Simulation summary

NpSn2Cl8 (C2/m) was studied in r2SCAN+rVV10, where its magnitude of the Np spin magnetic moment with spin-orbit coupling equals 2.70 μ_B and its net spin magnetic moment including spin–orbit interaction equals 2.88 μB per formula unit.
Ag2Bi2US6 (C2/m) was studied in r2SCAN+rVV10, where its magnitude of the U spin magnetic moment with spin-orbit coupling equals 1.78 μ_B.